First-principles data

r2SCAN meta-GGA gives HfGeO4 (space group I41/a) a formation energy of a surface O vacancy of 3.85 eV.